DFT results

Within DFT (PBEsol), Sc3Sb2Te (space group P-3m1) is found to have a volume of the unit cell of 146.9 Å³ and a number of formula units Z of 1. the barium aluminum gallium selenide Ba2Al3GaSe8 (space group Pm) was studied in DFT (r2SCAN), where its cell volume equals 410.0 Å³ and its number of atoms in the cell equals 14.